Cu₃GaGe [Pmmn] / r²SCAN / imaginary part of the interband dielectric function at 0.5 eV: 75 / imaginary part of the interband dielectric function at 0.75 eV: 47 / imaginary part of the interband dielectric function at 1 eV: 53 / imaginary part of the interband dielectric function at 1.25 eV: 38 / imaginary part of the interband dielectric function at 1.5 eV: 34 / imaginary part of the interband dielectric function at 2 eV: 22
Rb2NaFeF6 [Fm-3m] / r²SCAN+U / E(VB) − E(VB−1) in the spin channel of the valence-band maximum: 0.00 eV
Ca6MgAg5 [P2/m] / r²SCAN / unscreened Drude plasma frequency ħω_p: 5.37 eV / lowest principal unscreened plasma frequency: 5.05 eV / lowest plasmon energy: 10.01 eV / localized surface plasmon resonance quality factor −ε1/ε2 at 633 nm: 1.1 / total solar absorptance of an opaque surface: 29 % / luminous transmittance of a 10 nm thick film: 52 %
BaInGe₂Se₆ [C2/c] / r²SCAN+rVV10 / V/N: 28.1 Å^3/atom
tricalcium aluminate [I4/mmm], oxygen-site nitrogen, Wyckoff 4e, x = 0, y = 0, z = 0.3 / r²SCAN with HSE06 band edges / number of singly occupied orbitals in the +1 charge state: 0.00 / number of singly occupied orbitals in the 0 charge state: 1 / number of singly occupied orbitals in the -1 charge state: 0.00
Rh₂TiIn [I4/mmm], (110) face / r²SCAN / specific surface energy: 2.08 J/m^2
MgPd5As2 [C2/m] / r²SCAN / imaginary part of the interband dielectric function at 3 eV: 10 / imaginary part of the interband dielectric function at 5 eV: 6.9
ScZrN2 [P63/mmc] / r²SCAN / V/N: 11.7 Å^3/atom
HfNi₂ZnAl₄ [I4/mmm] / r²SCAN / partial DOS of Hf 5d states at EF per eV and Hf atom: 0.92 / partial DOS of Ni 3d states at EF per eV and Ni atom: 0.48 / partial DOS of Zn 3d states at EF per eV and Zn atom: 0.018 / partial DOS of Al 3p states at EF per eV and Al atom: 0.20
Cd2(SO4)(OH)2 [C2/c] / r²SCAN / energy above the ground-state hull: 0.0 meV per atom / cohesion energy: 3.83 eV per atom / ρ_calc: 4.52 g/cm³; vs expt.: density = 4.56 g/cm³ (β)
Y₅ScN₆ [C2/m], nitrogen-site sulfur, Wyckoff 8j, (x, y, z) = (0.24, 0.34, 0.75), defect E_f minimized over growth conditions / r²SCAN with HSE06 band edges / defect formation energy ΔHD,q (q = +1, EF = EV): -0.58 eV / defect formation energy ΔHD,q (q = 0, EF = EV): 0.49 eV
Si₀.₁₂₅Ge₀.₈₇₅–GaP₀.₆₈₇₅Sb₀.₃₁₂₅ heterointerface grown on Ge(110) / HSE06 + SOC (remark: this method failed a lab check: barrier for electrons) / conduction band offset (GaP₀.₆₈₇₅Sb₀.₃₁₂₅ relative to Si₀.₁₂₅Ge₀.₈₇₅): 0.374 eV
Bi₁₄O₁₆(SeO₄)₅ [C2], bismuth-site tin, 4c site at fractional coordinates (0.24, 0, 0.82), chemical potentials from the compound's predicted decomposition products / r²SCAN with HSE06 band edges / defect formation energy ΔHD,q (q = -1, EF = EV): 3.09 eV
skutterudite PrRu₄Sb₁₂ / r²SCAN / partial DOS of Pr 5d states at EF per eV and Pr atom: 0.18 / partial DOS of Ru 4d states at EF per eV and Ru atom: 0.53 / partial DOS of Sb 5s states at EF per eV and Sb atom: 0.012 / partial DOS of Sb 5p states at EF per eV and Sb atom: 0.46
Sr₂Mg₅In₅ [Pmmm] / r²SCAN / In 5s orbital occupancy per atom: 1.5 / occupied In 5s band center relative to the Fermi level: -5.45 eV / In 5p orbital occupancy per atom: 2.9 / occupied In 5p band center relative to the Fermi level: -2.52 eV
Cu2In2SiS6 [Cc] / r²SCAN / ν of the strongest IR band: 541 cm-1 / integrated IR intensity (strongest peak): 413 km/mol / sum of IR intensities: 3220 km/mol / highest longitudinal-optic (LO) polar mode frequency: 587 cm-1